We ran r²SCAN on Sr₂Te₃O₈ (space group C2/c) and found that its static dielectric constant is 8.

When C16H48Si8 (space group P-1) is calculated with r²SCAN+rVV10 shifted to the HSE06 gap, the refractive index at long wavelengths is 1.73, the electronic permittivity is 2.99, the refractive index at 589 nm is 1.77, the birefringence at long wavelengths is 0.056, the birefringence at 589 nm is 0.070 and the Abbe number is 27.

When Mn₂GeSe₄ (space group I4̄2m) is calculated with GGA-PBEsol (remark: not the ground state), the calculated band gap is 0.0 eV.

We ran HSE on In₃CrS₆ (space group R3) and found that its calculated band gap is 2.2 eV.

When KZrSnF₇ (space group Pmna) (gap: G0W0, wavelength: 589, thickness: 500) is calculated with r²SCAN with independent particles and G0W0's gap, at 589 nm, the refractive index at 589 nm, if that lies below the direct gap is 1.55 and the birefringence at 589 nm, if that lies below the direct gap is 0.015.

When an O-for-S substitution in GeAsS (space group Pnna) (at the allowed chemical potentials that minimize its formation energy) is calculated with r²SCAN+rVV10 with HSE06 band edges (remark: further charges may be stable), the formation energy with Fermi level in mid gap is 0.70 eV.

When Hg2CrPaO6 (space group R-3) is calculated with HSE, the calculated band gap is 2.2 eV.

When CaMg30ZnO32 (space group P4/mmm) is calculated with r²SCAN shifted to the HSE06 gap, the refractive index at long wavelengths is 1.70, the electronic permittivity is 2.90, the refractive index at 589 nm is 1.72, the birefringence at long wavelengths is 0.000, the birefringence at 589 nm is 0.000 and the Abbe number is 64.

When In₂Te₂Se (space group Cc) (T = 300 K) is calculated with r²SCAN+rVV10, the cubic forces at classical thermal displacements percent of harmonic is 21, the four phonon percent of heat carrying phonons scattering is 21 and the tunnelling percent of conductivity is 4.

When Zr2BBi (space group P63/mmc) is calculated with r²SCAN, the shear modulus is 57.3 GPa, the Young's modulus is 147 GPa, the Poisson ratio is 0.28, the density is 8.39 g/cm³, the hydrostatic bulk modulus is 112 GPa and the universal anisotropy index is 0.16.

We ran r²SCAN on Eu₅Pt₂ (space group C2/c) and found that its shear modulus is 15 GPa and its Young's modulus is 40 GPa.

When hole transport in CuGa₂AsSe₂ (space group I4̄m2) is calculated with r²SCAN + SOC (remark: The undoped crystal's own electrons and holes change the coefficient by 10 μV/K or more up to 10¹⁸ per cm³ at 300 K, up to 10¹⁹ at 600 K and up to 10²⁰ at 900 K, and the second set's often at heavier doping and lower temperature too. Those values, of which some even have their sign reversed, hang on the gap, and on giving electrons and holes the same relaxation time. r2SCAN usually makes a gap too narrow. HSE06 gives these bands a gap of 0.82 eV), the Seebeck coefficient at 300 K (doping 1e+18 per cm³) is 400 μV/K, the Seebeck coefficient at 300 K (doping 1e+19 per cm³) is 311 μV/K, the Seebeck coefficient at 300 K (doping 1e+20 per cm³) is 152 μV/K and the Seebeck coefficient at 300 K (doping 1e+21 per cm³) is 58 μV/K.